Calculated properties

HfZr2O6 [P-3m1, no. 164]; DFT (PBEsol); unit cell volume 96.68 Å³; number of atoms in the cell 9; volume per atom 10.74 Å³
body-centered tetragonal C; DFT (PBE); unit cell volume 48.17 Å³; number of atoms in the cell 8
SbGaO2S [P4mm]; r2SCAN meta-GGA; unit cell volume 77.55 Å³; number of formula units Z 1
Sr4CaO5 [I4/m, no. 87]; r²SCAN0; unit cell volume 326.0 Å³; number of formula units Z 2
MnP-type ZrTe [Pnma, no. 62]; PET-OMAD-S (machine-learned potential); unit cell volume 190.7 Å³; number of formula units Z 4
ScGe2SbS5 [P3m1, no. 156]; DFT-LDA; cell volume (Z = 1) 180.4 Å³
Zr2NiGa3 [R-3m]; HSE06 hybrid DFT; cell volume V (hexagonal axes) 291.0 Å³; number of formula units Z 3; volume per atom 16.17 Å³
ordered Hg0.25Cd0.75S0.25Te0.75 [R3m, no. 160]; OFR2; cell volume (hexagonal axes) 764.6 Å³; number of atoms in the cell 24
CsK2HgF6 [P2_1/c, no. 14]; r2SCAN meta-GGA; unit-cell volume (20 atoms) 405.2 Å³
V5Ge [P-62m, no. 189]; DFT (PBEsol); volume of the conventional unit cell 79.65 Å³; number of formula units Z 1
K2Na2STe [P4mm, no. 99]; r2SCAN meta-GGA; volume of the unit cell 181.9 Å³; number of formula units Z 1
ZnBeS2 [Cm, no. 8]; HSE06 hybrid DFT; unit cell volume 678.4 Å³; number of formula units Z 10
AlSb [Cmcm, no. 63]; DFT (PBE) (remark: doubtful: it relaxed to a cell whose proportions differ from the given one's by over 8%); volume of the conventional unit cell (Z = 4) 193.0 Å³
W(PO4)N [P4mm, no. 99]; r2SCAN meta-GGA; cell volume V 168.8 Å³; number of formula units Z 2
Ba6SSe3Te2 [C2/m, no. 12]; r2SCAN meta-GGA; unit-cell volume 924.7 Å³; number of formula units Z 2
L12 LiAu3; DFT (PBEsol) (remark: doubtful); unit cell volume (4 atoms) 63.21 Å³